{"formula": "tetragonal HfAlC2", "sg": "P4/mmm", "xc": "AM05", "unit cell volume (Z = 1) [Å³]": 44.91}
{"formula": "B2 YCd", "sg": "Pm-3m", "xc": "r2SCAN", "unit cell volume [Å³]": 52.20, "number of formula units Z": 1, "volume per atom [Å³]": 26.10}
{"formula": "hexagonal Ni7Se6", "sg": "P-62m", "xc": "r2SCAN", "unit cell volume (Z = 1) [Å³]": 202.4}
{"formula": "BaSrGa2As2", "sg": "Pm", "xc": "PBE", "unit cell volume [Å³]": 170.7, "number of formula units Z": 1, "volume per atom [Å³]": 28.45}
{"formula": "tetragonal Na2HgGeSe4", "sg": "I-4", "xc": "r²SCAN+rVV10", "unit cell volume [Å³]": 448.2, "number of atoms in the cell": 16}
{"formula": "triclinic LaSe2I2", "sg": "P-1", "xc": "r²SCAN+rVV10", "unit cell volume [Å³]": 417.1, "number of formula units Z": 2}
{"formula": "rhombohedral Nb2NiAl3", "sg": "R-3m", "xc": "HSE06", "unit cell volume (hexagonal axes) [Å³]": 265.3, "number of formula units Z": 3}
{"formula": "Au4Ga3Bi3", "sg": "P3m1", "xc": "HISS", "unit cell volume (Z = 1) [Å³]": 232.6}
{"formula": "trigonal SrLaPd2As2", "sg": "P-3m1", "xc": "PBEsol", "unit cell volume [Å³]": 134.1, "number of formula units Z": 1}
{"formula": "tetragonal Nb4NiGe", "sg": "I422", "xc": "r2SCAN", "unit cell volume [Å³]": 195.6, "number of atoms in the cell": 12}
{"formula": "LaScAl2", "sg": "P4/mmm", "xc": "r2SCAN", "unit cell volume (Z = 1) [Å³]": 93.15}
{"formula": "rhombohedral elemental phosphorus", "sg": "R-3m", "xc": "PET-OMat-S+D3(BJ) (machine-learned potential)", "unit cell volume (hexagonal axes) [Å³]": 532.6, "number of atoms in the cell": 24, "volume per atom [Å³]": 22.19}
{"formula": "cubic Na2KTlF6", "sg": "Fm-3m", "xc": "SevenNet-l3i5 (machine-learned potential)", "unit cell volume (Z = 4) [Å³]": 804.2}
{"formula": "monoclinic Co5Cu", "sg": "Pm", "xc": "PBEsol", "remark": "doubtful: it relaxed to a cell whose proportions differ from the given one's by over 8%", "unit cell volume [Å³]": 62.88, "number of atoms in the cell": 6}
{"formula": "LiInO2", "sg": "P3m1", "xc": "r2SCAN", "unit cell volume [Å³]": 47.14, "number of atoms in the cell": 4, "volume per atom [Å³]": 11.78}
{"formula": "trigonal BaAg2S2", "sg": "P-3m1", "xc": "r2SCAN", "unit cell volume [Å³]": 121.4, "number of formula units Z": 1}
{"formula": "trigonal CsBPO4F", "sg": "P3", "xc": "HSEsol", "unit cell volume (8 atoms) [Å³]": 115.6}
{"formula": "orthorhombic W2TiMoTe8", "sg": "Pmm2", "xc": "rev-vdW-DF2", "unit cell volume [Å³]": 311.6, "number of atoms in the cell": 12}
{"formula": "rhombohedral Mg2Zn5STe6", "sg": "R3m", "xc": "PBEsol", "unit cell volume (hexagonal axes, Z = 3) [Å³]": 1177}
{"formula": "KAcCl4", "sg": "R-3m", "xc": "PBEsol", "unit cell volume (hexagonal axes, 18 atoms) [Å³]": 553.3}
{"formula": "orthorhombic SrPbAsBr", "sg": "Pmm2", "xc": "PBE+D3(BJ)", "unit cell volume (Z = 1) [Å³]": 168.2}
{"formula": "orthorhombic CsBiMgSe3", "sg": "Cmcm", "xc": "r²SCAN+rVV10", "unit cell volume [Å³]": 766.6, "number of formula units Z": 4, "volume per atom [Å³]": 31.94}
{"formula": "tetragonal TiTa5Pt2", "sg": "P-4m2", "xc": "EAM (force field)", "unit cell volume (Z = 1) [Å³]": 143.9}
{"formula": "hexagonal MgIr2", "sg": "P63/mmc", "xc": "PBEsol", "unit cell volume (12 atoms) [Å³]": 192.2}